Computed values

* sillenite Bi12TiO20: r2SCAN, averaged at 300 K, over all directions mean hole mass 1.37 mₑ